* Sr3Al3TaSi2O14 (space group P321): r²SCAN electron Fröhlich parameter αe 5.78, average longitudinal optical (LO) phonon energy 60 meV
* Ca2CuNSe (space group P4/mmm): r²SCAN electron Fröhlich parameter αe 1.07, binding energy of the electron polaron 40 meV, electron polaron effective mass 0.48 m0, Fröhlich polaron coupling constant for holes 1.64, hole polaron binding energy 63 meV, effective mass of the hole polaron 1.4 m0
* SrBe2N2 (strontium beryllium nitride) (space group I4/mcm): r²SCAN electron Fröhlich parameter αe 1.33, binding energy of the electron polaron 86 meV, electron polaron effective mass 0.55 m0, Fröhlich polaron coupling constant for holes 3.90, hole polaron binding energy 247 meV, effective mass of the hole polaron 8.5 m0
* Hg4OF6 (space group P63mc): r²SCAN electron Fröhlich parameter αe 1.65, binding energy of the electron polaron 57 meV, electron polaron effective mass 0.31 m0, Fröhlich polaron coupling constant for holes 5.87, average longitudinal optical (LO) phonon energy 34 meV
* BaGeO3 (space group P-62m): r²SCAN electron Fröhlich parameter αe 2.65, binding energy of the electron polaron 121 meV, electron polaron effective mass 0.73 m0, average longitudinal optical (LO) phonon energy 44 meV
* Cu2GeO3 (space group Cc): r²SCAN electron Fröhlich parameter αe 1.30, binding energy of the electron polaron 51 meV, electron polaron effective mass 0.89 m0, Fröhlich polaron coupling constant for holes 3.69, hole polaron binding energy 148 meV, average longitudinal optical (LO) phonon energy 39 meV
* Sn2SeS (space group Pmc21): r2SCAN+rVV10 and r2SCAN electron Fröhlich parameter αe 0.476, binding energy of the electron polaron 12 meV, electron polaron effective mass 0.27 m0, Fröhlich polaron coupling constant for holes 0.663, hole polaron binding energy 17 meV, effective mass of the hole polaron 0.55 m0
* Al2Ge2O7 (space group C2/c): r²SCAN electron Fröhlich parameter αe 1.73, binding energy of the electron polaron 140 meV, electron polaron effective mass 0.56 m0, Fröhlich polaron coupling constant for holes 6.49, average longitudinal optical (LO) phonon energy 79 meV
* Li2ZnI4 (space group Pnma): r2SCAN+rVV10 and r2SCAN electron Fröhlich parameter αe 2.35, binding energy of the electron polaron 73 meV, electron polaron effective mass 1.0 m0, Fröhlich polaron coupling constant for holes 4.12, hole polaron binding energy 131 meV, effective mass of the hole polaron 8.6 m0
* Li9NS3 (space group Pm-3m): r²SCAN electron Fröhlich parameter αe 1.58, binding energy of the electron polaron 84 meV, electron polaron effective mass 0.51 m0, Fröhlich polaron coupling constant for holes 3.45, hole polaron binding energy 189 meV, effective mass of the hole polaron 4.3 m0
* Ba2B10O17 (space group P-1): r²SCAN electron Fröhlich parameter αe 3.11, binding energy of the electron polaron 191 meV, Fröhlich polaron coupling constant for holes 9.78, average longitudinal optical (LO) phonon energy 59 meV
* Rh2(SeO3)3 (space group P63/m): r²SCAN electron Fröhlich parameter αe 1.63, binding energy of the electron polaron 114 meV, electron polaron effective mass 3.9 m0, average longitudinal optical (LO) phonon energy 68 meV
* GaIrS (space group Pmn21): r²SCAN electron Fröhlich parameter αe 0.332, binding energy of the electron polaron 7.9 meV, electron polaron effective mass 0.63 m0, Fröhlich polaron coupling constant for holes 0.264, hole polaron binding energy 6.3 meV, effective mass of the hole polaron 0.40 m0
* Pr3Si2O7Cl3 (space group P21): r²SCAN electron Fröhlich parameter αe 4.63, binding energy of the electron polaron 221 meV, Fröhlich polaron coupling constant for holes 8.61, average longitudinal optical (LO) phonon energy 44 meV
* neighborite (NaMgF3): r²SCAN electron Fröhlich parameter αe 4.65, binding energy of the electron polaron 259 meV, electron polaron effective mass 1.8 m0, average longitudinal optical (LO) phonon energy 52 meV
* CsMgBr3 (cesium magnesium bromide) (space group P63/mmc): r2SCAN+rVV10 and r2SCAN electron Fröhlich parameter αe 3.03, binding energy of the electron polaron 56 meV, electron polaron effective mass 0.58 m0, Fröhlich polaron coupling constant for holes 6.32, average longitudinal optical (LO) phonon energy 18 meV
* Na2Ca2(CO3)3 (space group Amm2): r²SCAN electron Fröhlich parameter αe 3.66, binding energy of the electron polaron 220 meV, electron polaron effective mass 1.7 m0, Fröhlich polaron coupling constant for holes 7.40, average longitudinal optical (LO) phonon energy 57 meV